{"compound": "BaFeB", "space_group": "P4/nmm", "method": "r²SCAN+rVV10", "d(log moment)/d(log volume)": -0.34, "inverse volume compressibility [GPa]": 37.1}
{"compound": "Mg2MnPd8", "space_group": "C2/m", "method": "r2SCAN meta-GGA", "d(log moment)/d(log volume)": 0.16, "inverse volume compressibility [GPa]": 143}
{"compound": "Fe3Zn2", "space_group": "P-1", "method": "r2SCAN meta-GGA", "d(log moment)/d(log volume)": 0.56, "inverse volume compressibility [GPa]": 138}
{"compound": "Ba2Pt3RhO12", "space_group": "R-3m", "method": "r2SCAN meta-GGA", "d(log moment)/d(log volume)": 0.04, "inverse volume compressibility [GPa]": 133}
{"compound": "SnMoO2", "space_group": "P2/c", "method": "r²SCAN+U+rVV10", "d(log moment)/d(log volume)": 0.38, "inverse volume compressibility [GPa]": 121}
{"compound": "Sr8NiMn2N8", "space_group": "C2/m", "method": "r2SCAN meta-GGA", "d(log moment)/d(log volume)": 0.88, "inverse volume compressibility [GPa]": 63.2}
{"compound": "Ni8Ir2Zn", "space_group": "C2/m", "method": "r2SCAN meta-GGA", "d(log moment)/d(log volume)": 1.42, "inverse volume compressibility [GPa]": 225}
{"compound": "La3Y3Au4", "space_group": "Amm2", "method": "r2SCAN meta-GGA", "d(log moment)/d(log volume)": 3.08, "inverse volume compressibility [GPa]": 65.6}
{"compound": "Sc8MgZr2", "space_group": "C2/m", "method": "r2SCAN meta-GGA", "d(log moment)/d(log volume)": 1.70, "inverse volume compressibility [GPa]": 56.9}
{"compound": "BiMoO4", "space_group": "Cmcm", "method": "r²SCAN+U", "d(log moment)/d(log volume)": 0.82, "inverse volume compressibility [GPa]": 122}
{"compound": "Ti4Co2AgIn4", "space_group": "P2/m", "method": "r2SCAN meta-GGA", "d(log moment)/d(log volume)": 3.16, "inverse volume compressibility [GPa]": 105}
{"compound": "Ag2CuRhO4", "space_group": "P2/m", "method": "r2SCAN meta-GGA", "d(log moment)/d(log volume)": 0.02, "inverse volume compressibility [GPa]": 149}
{"compound": "Sr2ErMoO6", "space_group": "P21/c", "method": "r²SCAN+U", "remark": "4f moments left out", "d(log moment)/d(log volume)": 0.64, "inverse volume compressibility [GPa]": 150}
{"compound": "antiperovskite tetramanganese nitride", "method": "r2SCAN meta-GGA", "d(log moment)/d(log volume)": 0.61, "inverse volume compressibility [GPa]": 129}
{"compound": "Sr2Co3RuGe4", "space_group": "P-4m2", "method": "r2SCAN meta-GGA", "d(log moment)/d(log volume)": 0.80, "inverse volume compressibility [GPa]": 72.9}
{"compound": "TiCrSb", "space_group": "Pnma", "method": "r2SCAN meta-GGA", "d(log moment)/d(log volume)": 1.37, "inverse volume compressibility [GPa]": 92.8}
{"compound": "ScZr2Ga2", "space_group": "P4/mbm", "method": "r2SCAN meta-GGA", "d(log moment)/d(log volume)": 1.83, "inverse volume compressibility [GPa]": 107}
{"compound": "BaAuGa", "space_group": "P-6m2", "method": "r2SCAN meta-GGA", "d(log moment)/d(log volume)": 1.75, "inverse volume compressibility [GPa]": 45.5}
{"compound": "Ni3Fe(PO4)4", "space_group": "Pm", "method": "r²SCAN+U", "d(log moment)/d(log volume)": 0.72, "inverse volume compressibility [GPa]": 64.7}
{"compound": "Sc6ZrIn", "space_group": "P4/mmm", "method": "r2SCAN meta-GGA", "d(log moment)/d(log volume)": 2.78, "inverse volume compressibility [GPa]": 63.0}
{"compound": "VPt2Zn", "space_group": "P4/mmm", "method": "r2SCAN meta-GGA", "d(log moment)/d(log volume)": 1.79, "inverse volume compressibility [GPa]": 204}
{"compound": "AgCu2SiS4", "space_group": "I-42m", "method": "r2SCAN meta-GGA", "d(log moment)/d(log volume)": 8.44, "inverse volume compressibility [GPa]": 79.2}
{"compound": "Sc4SiTe", "space_group": "C2/c", "method": "r2SCAN meta-GGA", "d(log moment)/d(log volume)": 1.72, "inverse volume compressibility [GPa]": 72.3}
{"compound": "NiIr3", "space_group": "Pmmm", "method": "r2SCAN meta-GGA", "d(log moment)/d(log volume)": 10.1, "inverse volume compressibility [GPa]": 328}